First-principles data

Formula; Space group; Case; Theory; Remark; Result
As2Cs2HgK2; R-3m; -; r2SCAN+rVV10; -; "mean Bader atomic volume of cesium 43.0 Å3; mean Bader atomic volume of potassium 26.7 Å3; mean Bader atomic volume of mercury 45.2 Å3; mean Bader atomic volume of arsenic 49.8 Å3"
LiCuBr2; I-42d; -; HSE; -; "calculated direct band gap 3.49 eV; calculated Eg^SOC 3.47 eV"
YRhIrB2; I-4m2; -; r²SCAN; -; "volume-normalised absorption cross-section of a small spherical particle in water over 400–700 nm 17 μm²/μm³; volume-normalised absorption cross-section of a small spherical particle in water over 700–1350 nm 7.8 μm²/μm³"
FNaO12P3Sr3Y; P-3; -; r²SCAN; -; "2p orbital population per F atom (occupied states) 5.8; normalized first moment of the occupied F 2p projected density of states about the VBM -2.36 eV"
N2Sc7Sn3; I4/mmm; -; r²SCAN; -; formation energy -1.2 eV atom⁻¹
Cu2MgSnS4 (copper magnesium tin sulfide); I-4; (101) surface plane; r²SCAN; may be polar; surface formation energy 0.6 J/m^2
Dy2O2S (dysprosium oxysulfide); P-3m1; -; r²SCAN; -; "lattice vibrational free energy at 50 K 51 meV/atom; lattice vibrational free energy at 100 K 49 meV/atom; lattice vibrational free energy at 200 K 37 meV/atom; lattice vibrational free energy at 298 K 16 meV/atom; lattice vibrational free energy at 600 K -87 meV/atom; lattice vibrational free energy at 1000 K -281 meV/atom"
Ag2Fr2Se4Zr; C222; at 300 K; r2SCAN+rVV10; -; "frequency at which the normalised accumulated lattice thermal conductivity reaches 50% 25 cm-1; frequency at which the normalised accumulated lattice thermal conductivity reaches 90% 78 cm-1"